| Crystal | Symmetry | System | Theory | Remark | Result |
|---|---|---|---|---|---|
| C8H18N8O4S2 | P2_1/c | - | r²SCAN+rVV10 | - | energy above the convex hull 70 meV/atom; E_coh 4.41 eV atom⁻¹; density 1.59 g/cm3 |
| MoAl2C2 | P-6m2 | - | rSCAN | - | mean density of states in a window of roughly ±0.2 eV centred on EF 0.381 states/eV per atom |
| Al3CuAs2Se2 | P-4m2 | arsenic-site oxygen, in the growth environment that most promotes this defect | r²SCAN with HSE06 band edges | - | defect formation energy of the +1 charge state for EF at the valence band edge 2.13 eV; defect formation energy of the 0 charge state for EF at the valence band edge 3.15 eV; defect formation energy of the -1 charge state for EF at the valence band edge 4.21 eV |
| YScSb2 | R-3m | - | HSE06 | - | calculated bandgap energy 0.00 eV |
| ZrSr6O8 | Fm-3m | oxygen-site nitrogen, Wyckoff 24e, fractional coordinates (0.21, 0, 0), defect formation energy minimized over allowed chemical potentials | r²SCAN with HSE06 band edges | further charges may be stable | ΔHf (EF = E_VBM + Eg/2) 1.76 eV |
| AlRuLa3 | P-1 | - | r2SCAN | - | electronic density of states at the Fermi level N(EF) 0.60 per eV per atom |
| Y7MnBr12 | R-3 | - | r²SCAN+rVV10 | - | volume per atom 30.7 Å^3/atom |
| CdAgNa2Br6 | P1 | - | r²SCAN+rVV10 | - | hole mass 8° off [11−1] 4.0 mₑ; hole mass 17° off [101] 7.2 mₑ; hole mass 21° off [1−10] 11 mₑ |
| Pbcn Mo2C(010) on P63/mmc WB2(0001) | - | - | r²SCAN+rVV10 | - | work of separation (WoS) 5.59 J/m^2; shortest interatomic distance across the interface 2.15 Å; contact potential difference Φ(Mo2C) − Φ(WB2) -0.39 eV |
| AmRbCO5 | P6_3/mmc | neutral oxygen vacancy (4-fold site), 48-atom supercell, referenced to the pure elements | HSE06 | doubtful: it includes the strain energy of another functional's geometry | defect formation enthalpy ΔHf 2.10 eV |
| RbHf6C2N4F21 | C2/m | - | r²SCANh | - | calculated smallest valence-to-conduction band separation at the same k-point 4.85 eV; density 5.07 g/cm3 |
| Rh2NiLa2 | Cmce | - | r2SCAN | - | EFG Vzz (La) 5.96 ×10²¹ V/m²; EFG asymmetry (La) 0.78; absolute value of eQV_zz/h at the lanthanum nucleus 29.7 MHz; highest nuclear quadrupole resonance frequency of lanthanum 5.95 MHz; EFG Vzz (Ni) 3.04 ×10²¹ V/m²; EFG asymmetry (Ni) 0.86 |
| Ta2Pt | Fmmm | - | r2SCAN | - | color coordinate L* 80; colour parameter a* -1; CIELAB yellow-blue coordinate b* 0.00; colour coordinate C* (CIELAB) 1 |
| SrCu3Si | P4/nmm | - | HSE06 | - | mean density of states in a window of roughly ±0.4 eV centred on EF 0.385 states/eV per atom |
| MoNbAs2(1 0 -1) surface | P2_1/m | - | r2SCAN | - | γ_surf 1.20 J/m^2 |
| CuBaSi2P3 | P2_1/m | at a temperature of 600 K | r2SCAN | - | cubic-to-harmonic force ratio in percent at classical thermal displacements 27; 4ph percentage of the scattering rate of heat-carrying modes 25; wave-like tunneling share of κL in percent 17 |
| IrTi3O | Cmcm | - | r2SCAN | - | stiffness coefficient c44 67.8 GPa; stiffness coefficient c55 114 GPa; stiffness coefficient c66 112 GPa |
| wurtzite AlN | P63mc | Ga on Al's site next to Si on Al's site | HSE06 | shallow levels aren't counted | most positive stable charge state 1 e; lowest stable charge state q_min -1 e |
| Ga2Pd2YBa | P-3m1 | - | PBEsol | - | elastic stiffness c33 68.45 GPa; elastic stiffness c44 12.54 GPa; ħω_p (directional average) 4.244 eV; intraband plasma energy for polarisation parallel to the basal plane 4.788 eV; intraband plasma frequency ωp (E ∥ c) 2.860 eV; directionally averaged resistivity–mean free path product 14.28 10⁻¹⁶ Ω m² |
| RuNb2B2 | P4/mnc | - | BEEF-vdW | - | mean density of states in a window of roughly ±0.4 eV centred on EF 0.573 states/eV per atom |
| HfZrNi10 | Pmmm | - | r2SCAN | - | electronic density of states at the Fermi level N(EF) 0.80 per eV per atom |
| AsS2 | P2_1 | arsenic-site germanium | r²SCAN+rVV10, against HSE06's band edges | - | energy separation between the deepest defect level and the nearest band edge 0.77 eV; donor level below the CBM 1.58 eV; dopant acceptor ionization energy EA − EV 0.77 eV |
| CaAlH5 | P21/c | electrons | HSE06 + SOC | - | S (900 K, doping 1e+18 cm⁻³) -598 uV/K; S (900 K, doping 1e+19 cm⁻³) -400 uV/K; S (900 K, doping 1e+20 cm⁻³) -208 uV/K |
| SnRhNiLaP | P4/nmm | - | r2SCAN | - | distance between the nearest rhodium and phosphorus atoms 2.35 Å; distance between the nearest nickel and phosphorus atoms 2.40 Å; distance between the nearest rhodium and tin atoms 2.69 Å; distance between the nearest lanthanum and nickel atoms 3.07 Å |
| Ba2CN2Br2 | C2/m | (001) in-plane biaxial strain of -1.5% | DD-RSH-CAM+SOC | - | calculated bandgap energy 6.46 eV |
| BeNa2O2(1 0 2) surface | P2_1/c | - | r2SCAN | - | γ_surf 0.73 J/m^2 |
| YMgInS4 | Imma | N on S's site, site 8i at 0.24 0.25 0.01 | HSE06 | further charges may be stable | transition level (3+/-) above Ev 0.70 eV; transition level (3+/-) below Ec 1.02 eV |
| FeNi2 | Cmcm | - | PBEsol | without LO-TO splitting | highest optical phonon frequency at Γ 290 cm^-1 |
| Y4C5 | Pbam | (010) surface, ending in half a plane of Y over C and Y and, on the other side, ending in half a plane of Y over C | r2SCAN | - | average surface energy of the two slab faces 1.83 J/m^2; directionally averaged mean tensile surface stress f 0.3 N/m |
| Nb2Ta2AsN3 | Pmm2 | (001) in-plane biaxial strain of +0.8% | HSE06 | - | calculated minimum direct energy gap 0.698 eV; E_strained − E_unstrained 3.036 meV/atom; mean in-plane stress (negative in compression) 4.908 GPa |
| SnZnCu2Te3Se | P1 | - | HSE06 | - | calculated smallest valence-to-conduction band separation at the same k-point 0.70 eV; calculated Eg^SOC 0.44 eV |
| BiLi2SbS4 | P2/m | - | r²SCAN+rVV10 | - | calculated bandgap energy 1.38 eV |